{"compound": "Ga2AlPAs2", "space_group": "I-4m2", "method": "PET-OMAD-S (machine-learned potential)", "unit cell volume (Z = 2) [Å³]": 262.6, "volume per atom [Å³]": 21.88}
{"compound": "GaFeV2", "space_group": "Ama2", "method": "DFT (PBEsol)", "unit cell volume (Z = 4) [Å³]": 194.6}
{"compound": "Bi3GaS3Te3", "space_group": "Pm", "method": "r2SCAN+rVV10", "unit cell volume [Å³]": 298.0, "number of formula units Z": 1, "volume per atom [Å³]": 29.80}
{"compound": "Sr2SeS", "space_group": "P4/mmm", "method": "SevenNet-l3i5+D3(BJ) (machine-learned potential)", "unit cell volume [Å³]": 114.0, "number of formula units Z": 1}
{"compound": "MoNbN2", "space_group": "P-3m1", "method": "DFT (PBE)", "unit cell volume (Z = 1) [Å³]": 41.79, "volume per atom [Å³]": 10.45}
{"compound": "PdBa2PH", "space_group": "P2_1/m", "method": "r2SCAN+rVV10", "unit cell volume [Å³]": 250.0, "number of atoms in the cell": 10}
{"compound": "AgNa5Te3", "space_group": "Imm2", "method": "DFT (PBEsol)", "unit cell volume [Å³]": 534.4, "number of formula units Z": 2}
{"compound": "LiMgAuSn", "space_group": "F-43m", "method": "PET-MAD-S 1.6 (machine-learned potential)", "unit cell volume (16 atoms) [Å³]": 289.0}
{"compound": "rock-salt TaC", "method": "DFT (PBE)", "unit cell volume [Å³]": 89.87, "number of formula units Z": 4}
{"compound": "ZnCo3YB", "space_group": "P6/mmm", "method": "r2SCAN meta-GGA", "unit cell volume [Å³]": 152.5, "number of atoms in the cell": 12}
{"compound": "Mg5S2SeTe2", "space_group": "R3m", "method": "r2SCAN meta-GGA", "unit cell volume (hexagonal axes) [Å³]": 826.3, "number of atoms in the cell": 30}
{"compound": "C4N2H12Br", "space_group": "P2_1/c", "method": "r2SCAN meta-GGA", "unit cell volume (Z = 4) [Å³]": 698.9, "volume per atom [Å³]": 9.196}
{"compound": "CsCuCdS2", "space_group": "Cmme", "method": "LDA+U", "unit cell volume [Å³]": 490.9, "number of formula units Z": 4, "volume per atom [Å³]": 24.55}
{"compound": "Mg4CaBaP4", "space_group": "Cmmm", "method": "DFT (PBEsol)", "unit cell volume [Å³]": 443.0, "number of formula units Z": 2, "volume per atom [Å³]": 22.15}
{"compound": "B2Al2P3Sb", "space_group": "Cm", "method": "HSE06 hybrid DFT", "unit cell volume (Z = 2) [Å³]": 279.1}
{"compound": "NP-SnPdLa", "method": "DFT (PBE)", "unit cell volume (12 atoms) [Å³]": 297.7}
{"compound": "W7Hg3P2S12", "space_group": "P-6", "method": "HSE06 hybrid DFT", "unit cell volume [Å³]": 814.6, "number of formula units Z": 1, "volume per atom [Å³]": 33.94}
{"compound": "ordered Hg0.75Zn0.25S", "space_group": "I-42m", "method": "revM06", "unit cell volume [Å³]": 392.5, "number of atoms in the cell": 16}
{"compound": "VTaSe5", "space_group": "Pm", "method": "DFT (PBEsol)", "unit cell volume [Å³]": 191.3, "number of formula units Z": 1}
{"compound": "SrRbAsS4", "space_group": "P2_1/m", "method": "r2SCAN+rVV10", "unit cell volume (14 atoms) [Å³]": 389.6}
{"compound": "ordered Ba0.1Sr0.6Ca0.3", "space_group": "P-1", "method": "r2SCAN meta-GGA", "unit cell volume (20 atoms) [Å³]": 1071, "volume per atom [Å³]": 53.53}
{"compound": "Ir5V", "space_group": "P4/mmm", "method": "r2SCAN meta-GGA", "unit cell volume (12 atoms) [Å³]": 168.1}
{"compound": "Cs4AuHCl2", "space_group": "P2/m", "method": "PET-MAD-S 1.6 (machine-learned potential)", "unit cell volume [Å³]": 333.3, "number of formula units Z": 1}
{"compound": "Cu3ScY2", "space_group": "P4/mmm", "method": "r2SCAN+D3(BJ)-ATM", "unit cell volume [Å³]": 115.0, "number of atoms in the cell": 6, "volume per atom [Å³]": 19.17}